With DFT-r2SCAN, we obtain for the HfTaCo (2 0 1) surface [P4/mbm] (no spin) a specific surface energy of 2.45 J m-2.
Calculations on the (110) surface of Ca2YAg [P4mm] (12.9 Å film) with optB88-vdW (remark: doubtful: it includes the strain energy of another functional's geometry) yield a specific surface energy of 0.70 J m-2.
Calculations on the anti-CdI2-type dititanium monoxide (01$\bar{1}$2) surface [P$\bar{3}$m1] with DFT-r2SCAN yield a specific surface energy of 2.00 J m-2.
With DFT-r2SCAN, we obtain for the Nb$_2$MnFe$_3$ (10$\bar{1}$0) surface [P6$_3$/mmc] a specific surface energy of 2.68 J m-2.